Ca2Lu3N4 (space group R-3m), spin-orbit: if heavy by the Boltzmann equation for a metal (r²SCAN, scaled by Ziman's formula, with PBEsol's spin-orbit correction) => electron-phonon resistivity at 77 K in the Ziman approximation 0.66 μΩ-cm
CrB-type HfAl by the Boltzmann equation for a metal (r²SCAN, scaled by Ziman's formula, with PBEsol's spin-orbit correction) => electron-phonon resistivity at 77 K in the Ziman approximation 4.59 μΩ-cm